Simulation summary

BBaCuS3 [C2/m]
functional: r²SCAN
hole mass along the b-axis: 0.35 m_0
mh* (21° from c*): 2.3 m_0
mh* at 4° from [10−1]: 9.7 m_0